| compound | space group | case | theory | remark | result |
|---|---|---|---|---|---|
| melt-quenched amorphous Si27.9Al12.5O29.8N29.8 | - | - | r2SCAN+rVV10 | a learned potential made the glass; this method failed its lab check; its conductivities tend to be low | harmonic Allen-Feldman heat conductivity at 300 K 1.28 W/mK; 300 K thermal diffusivity 0.595 mm²/s |
| jimboite (manganese orthoborate) | - | - | r2SCAN+U | - | B–O nearest-neighbor distance 1.37 angstrom; Mn–O nearest-neighbor distance 2.14 angstrom |
| tetragonal Mo4VSi3(101) surface | I4/mcm | thickness t = 8.6 Å | r²SCAN | - | WF 4.31 eV |
| tetragonal Au2IrSc3 | P4/mmm | - | r²SCAN | - | absorption cross section per particle volume (C_abs/V) for a small sphere immersed in water, 400 to 700 nm 25 μm²/μm³; absorption cross section per particle volume (C_abs/V) for a small sphere immersed in water, 700 to 1350 nm 6.9 μm²/μm³ |
| triclinic AuLu3O6 | P-1 | - | HSE | - | density 10.50 g/cm^3; average nearest-neighbor distance 2.085 angstrom; cell length a 3.483 angstrom; b lattice parameter 5.455 angstrom; lattice constant c 6.971 angstrom; average nearest-neighbor distance at the 4-coordinate Au site 1.990 angstrom |
| Cs2TcBrCl5 | I4mm | - | r2SCAN+rVV10 | - | splitting between the top valence band and the next same-spin band 0.00 eV |
| V4W5Mo4 | C2/m | - | r²SCAN | - | closest V–V contact distance 2.63 angstrom; V–Mo nearest-neighbor distance 2.65 angstrom; W–Mo nearest-neighbor distance 2.65 angstrom; V–W nearest-neighbor distance 2.66 angstrom |
| monoclinic Sr3B6O11F2 | P21 | Si_B, 2a site at x = 0.1, y = 0.86, z = 0.94, growth conditions giving the lowest defect formation energy | r2SCAN with HSE06 band edges | - | formation energy in the +1 charge state with the Fermi level at the valence band maximum -3.23 eV; formation energy in the 0 charge state with the Fermi level at the valence band maximum 2.54 eV; formation energy in the -1 charge state with the Fermi level at the valence band maximum 6.94 eV |
| tetragonal Al2IrCo2FeMn2 | P-4m2 | - | r²SCAN | - | ρλ along the worst axis 22.0 ×10⁻¹⁶ Ω m²; current spin polarisation P 98 % |
| monoclinic RhFr4O4 | C2/m | - | r2SCAN+rVV10 | - | electron occupation of the 4d subshell per rhodium atom 7.0; centre of gravity of the occupied Rh 4d states with respect to the top of the valence band -3.23 eV; electron occupation of the 2p subshell per oxygen atom 5.1; centre of gravity of the occupied O 2p states with respect to the top of the valence band -2.03 eV |
| HgSn3SbAs | P21/m | - | r2SCAN+rVV10 | - | ε_2^inter(0.5 eV) 173; ε_2^inter(0.75 eV) 104; ε_2^inter(1 eV) 84; ε_2^inter(1.25 eV) 47; ε_2^inter(1.5 eV) 33; ε_2^inter(2 eV) 23 |
| rhombohedral NaGe3SbTe5 | R3m | - | r2SCAN+rVV10 | - | average Bader charge of Na 0.84 e; average Bader charge of Ge 0.44 e; average Bader charge of Sb 0.66 e; average Bader charge of Te -0.56 e |
| Ba2HfO4 | I4/mmm | K on Ba's site | r2SCAN with HSE06 band edges | - | zero-phonon energy for electron capture at a centre of charge 0 4.04 eV; relaxation energy E_rel (electron capture, initial charge 0) 1.08 eV; average phonon energy ⟨ħω⟩ for electron trapping at a defect of charge 0 42 meV; Huang–Rhys factor (lower bound) for electron capture in the 0 charge state 25.9; classical ΔE_b for nonradiative electron capture at charge 0 2.03 eV; free-to-bound emission peak (radiative electron capture, initial q = 0) 2.96 eV |
| cubic In4ZnHgSe8 | F-43m | - | HSE | - | calculated smallest valence-to-conduction band separation at the same k-point 0.96 eV; calculated band gap including spin-orbit coupling 0.68 eV |
| cubic Co5NiSe8 | F-43m | - | r²SCAN | - | total magnetic moment per atom 0.07 μB/atom |
| Ta2Nb6V | P-1 | - | r²SCAN | - | modulus of the V atomic spin moment with SO coupling 1.55 μ_B |
| hexagonal InCuHo | P-62m | - | r²SCAN | - | lattice vibrational free energy at 50 K 21 meV atom⁻¹; lattice vibrational free energy at 100 K 15 meV atom⁻¹; lattice vibrational free energy at 200 K -11 meV atom⁻¹; lattice vibrational free energy at 298 K -49 meV atom⁻¹; lattice vibrational free energy at 600 K -208 meV atom⁻¹; lattice vibrational free energy at 1000 K -480 meV atom⁻¹ |
| 2D heterostructure BiOCl/HfNCl | - | - | r2SCAN+rVV10 | - | E_bind 12.1 meV/Å^2; vdW gap width 3.28 angstrom |
| monoclinic W3FeLi4O12 | P2 | - | r2SCAN+U | - | total magnetic moment per atom 0.20 μB/atom |
| rhombohedral AgMgCl3 | R-3 | - | HSE06+BSE | - | binding energy of the lowest zero-momentum exciton 0.633 eV; lowest bright exciton energy 4.059 eV; refractive index at λ = 589 nm from the Bethe–Salpeter equation 1.948 |
| monoclinic Ta2Ca3O8 | C2/c | 300 K | r²SCAN | - | a-axis κ_ph within one 100 nm crystallite 1.9 W/mK; intragrain lattice thermal conductivity along b for a grain size of 100 nm 1.5 W/mK; κ_L ∥ c (within one 100 nm grain) 1.8 W/mK |
| orthorhombic ZnCd2Se2S | Cmc21 | F_S | r2SCAN+rVV10 with HSE06 band edges | - | zero-phonon line for hole capture in charge state -1 1.59 eV; E_rel (h⁺ capture at q = -1) 0.49 eV; average vibrational quantum for hole capture by a center of charge -1 19 meV; lower limit of the Huang-Rhys parameter for hole capture at q = -1 26.3; classical nonradiative hole-trapping barrier (defect charge -1 before capture) 0.62 eV; emission maximum assuming radiative hole capture by a center of charge -1 1.10 eV |
| tetragonal SnYLa2 | P4/mmm | - | r²SCAN | - | reflectance (λ = 450 nm) 46 %; reflectance (λ = 550 nm) 60 %; reflectance (λ = 633 nm) 60 %; reflectance (λ = 650 nm) 60 % |
| Sc2SnTe5 | Cm | - | r2SCAN+rVV10 | - | density 5.72 g/cm^3; ΔE vs. competing phases 16 meV atom⁻¹; cohesive energy per atom 4.01 eV per atom; total density of states (TDOS) at E_F 0.17 per eV per atom |